DFT results

Crystal, Symmetry, Theory, Mass per unit volume [g/cc], Energy above the lowest-energy combination of other phases [meV/atom], DOS at the Fermi level [per eV per atom]
Ge1 Sb4 Se4, #164, r²SCAN+D4, 5.87, 39, 0.01